Y2Co3RuGe4 [P-4m2]; DFT (PBEsol); cell volume V: 158.5 Å³; number of atoms in the cell: 10
SnC₆Si [I4̄]; hybrid DFT (HSE06); conventional cell volume: 139.9 Å³; number of formula units Z: 2; volume per atom: 8.746 Å³
Ir₃Fe₃Pd [Cmcm]; MACE-MPA-0 (machine-learned potential); unit-cell volume: 386.5 Å³; number of atoms in the cell: 28
KLi₂SbS₄ [I4̄2m]; SevenNet-0 (machine-learned potential); unit cell volume: 394.1 Å³; number of formula units Z: 2
MgAl2Se4 [R-3m]; DFT (LDA); cell volume V (hexagonal axes, Z = 3): 491.1 Å³
Ta₃WMo₂ [P4/mmm]; EAM (force field); unit-cell volume (6 atoms): 100.4 Å³; volume per atom: 16.74 Å³
MgZnPb2As4 [I-4]; MACE-MPA-0 (machine-learned potential); conventional cell volume: 455.5 Å³; number of formula units Z: 2
Ag (silver); DFT (r2SCAN); volume of the conventional unit cell: 69.45 Å³; number of atoms in the cell: 4
Mn₂Au₄Pd₃ [C2/m]; hybrid DFT (HSE06) (remark: not the ground state); volume of the unit cell: 293.8 Å³; number of formula units Z: 2; volume per atom: 16.32 Å³
W2MoReS8 [P3m1]; r2SCAN+D3(BJ); unit cell volume: 214.7 Å³; number of atoms in the cell: 12; volume per atom: 17.89 Å³
MnGaAl₂ [I4/mmm]; DFT (LDA); unit cell volume: 106.2 Å³; number of formula units Z: 2
Mg₂CdPd₃Zn₂ [Immm]; hybrid DFT (HSE06); conventional cell volume (Z = 2): 254.3 Å³
La2Zn5Si3 [P4mm]; DFT (PBEsol); cell volume V: 180.7 Å³; number of atoms in the cell: 10; volume per atom: 18.07 Å³
ScAl₃As₄S₁₆ [I4̄]; DFT (LDA); volume of the conventional unit cell (Z = 2): 1072 Å³
Ta₄ReWMn₂ [Pmm2]; DFT (PBEsol); unit cell volume: 121.0 Å³; number of atoms in the cell: 8; volume per atom: 15.13 Å³
Mg₂GeBi [R3m]; r2SCAN+rVV10; cell volume (hexagonal axes, 12 atoms): 291.2 Å³
Li₂PdIn [F4̄3m]; WC; conventional cell volume (Z = 4): 257.1 Å³
Sr2MoOS3 [P4/mmm]; DFT (r2SCAN); unit-cell volume: 294.3 Å³; number of atoms in the cell: 14
TlPbI₃ (thallium lead iodide) [Cmcm]; HSE06+D3; unit cell volume: 787.6 Å³; number of formula units Z: 4
HfAu5 [C2/m]; PET-OMAD-S (machine-learned potential); cell volume: 209.7 Å³; number of formula units Z: 2; volume per atom: 17.47 Å³
SnGeSi₆ [P4̄2m]; DFT (r2SCAN); unit cell volume: 176.5 Å³; number of formula units Z: 1
Ti₃ZrRu₄ [Pmmm]; optPBE-vdW; volume of the unit cell (8 atoms): 123.5 Å³
K2PtBr6 [P21/c]; DFT (PBE); unit cell volume: 598.1 Å³; number of atoms in the cell: 18
IrI3 [R-3]; r2SCAN+rVV10; unit cell volume (hexagonal axes, 24 atoms): 786.0 Å³; volume per atom: 32.75 Å³